DFT-r2SCAN gives Mg3Rh4B2 (space group Cmmm) a unit cell volume of 229.3 Å³, a number of atoms in the cell of 18 and a volume per atom of 12.74 Å³.
vdW-DF-C09 predicts that Ga1 Mg1 Ti1 Zn1 (space group Pmmm) has a unit cell volume (4 atoms) of 63.35 Å³ and a volume per atom of 15.84 Å³.
r²SCAN+rVV10 gives Ba4 Bi1 Ga1 O12 Sb2 (space group P4/m) a unit cell volume (20 atoms) of 287.2 Å³ and a volume per atom of 14.36 Å³.
MACE-MPA-0 (machine-learned potential) gives Sc2AlN3 (space group Cm) a unit cell volume of 297.0 Å³ and a number of atoms in the cell of 24.
DFT-r2SCAN gives Ga3 Ta1 Zr4 (space group I4/mcm) a unit cell volume (Z = 4) of 617.6 Å³.
PET-OMat-S (machine-learned potential) gives TaWO5 (space group Pmma) a unit cell volume (14 atoms) of 179.8 Å³.
DFT-r2SCAN predicts that As1 Bi3 Se2 (space group C2/c) has a unit cell volume of 667.4 Å³ and a number of formula units Z of 4.
AM05 gives Ga1 In3 P4 (space group P-43m) a unit cell volume of 195.6 Å³ and a number of atoms in the cell of 8.
DFT-PBE gives Al1 N2 Sc1 (space group R-3m) a unit cell volume (hexagonal axes) of 120.0 Å³ and a number of formula units Z of 3.
MACE-MPA-0 (machine-learned potential) gives alpha-germanium(II) telluride a unit cell volume (hexagonal axes, 6 atoms) of 171.5 Å³.
DFT-PBEsol gives Mo1 N2 Zr1 (space group C2/m) a unit cell volume (24 atoms) of 264.0 Å³.
DFT-r2SCAN gives Be1 Cu1 Rb1 Se2 (space group I-4m2) a unit cell volume of 216.5 Å³, a number of formula units Z of 2 and a volume per atom of 21.65 Å³.
DFT-r2SCAN predicts that Ir1 Nb1 Ta2 (space group Fm-3m) has a unit cell volume of 266.7 Å³, a number of atoms in the cell of 16 and a volume per atom of 16.67 Å³.
vdW-DF2 predicts that bcc elemental iron has a unit cell volume of 24.22 Å³, a number of atoms in the cell of 2 and a volume per atom of 12.11 Å³.
DFT-r2SCAN predicts that Mo2 O4 Sr1 (space group P2_1/m) has a unit cell volume of 362.9 Å³ and a number of formula units Z of 4.
DFT (LDA) predicts that Cs1 La1 O2 (space group P4mm) has a unit cell volume of 82.51 Å³ and a number of atoms in the cell of 4.
DFT-r2SCAN predicts that Ni2 Pd6 Te1 (space group Cmmm) has a unit cell volume (18 atoms) of 282.2 Å³.
DFT-HSE06 predicts that MgCd4Zn3Te8 (space group P3m1) has a unit cell volume of 523.4 Å³ and a number of atoms in the cell of 16.
PET-OMat-S (machine-learned potential) gives Sn2Bi2Te5 (space group Cm) a unit cell volume (Z = 2) of 656.1 Å³ and a volume per atom of 36.45 Å³.
r²SCAN-L gives Ge2 Ta1 Ti6 (space group P-62m) a unit cell volume of 154.1 Å³ and a number of atoms in the cell of 9.
r²SCAN+SOC predicts that C1 Ga1 Nb1 Ti1 (space group P6_3mc) has a unit cell volume of 111.7 Å³ and a number of atoms in the cell of 8.
DFT-r2SCAN gives Ca13 Zn2 (space group P-1) a unit cell volume (15 atoms) of 577.6 Å³ and a volume per atom of 38.51 Å³.
DFT-r2SCAN gives Mo2C (space group P-31m) a unit cell volume of 112.0 Å³, a number of atoms in the cell of 9 and a volume per atom of 12.44 Å³.
r²SCAN+rVV10 gives chromium disulfide (space group C2/m) a unit cell volume of 211.7 Å³ and a number of formula units Z of 4.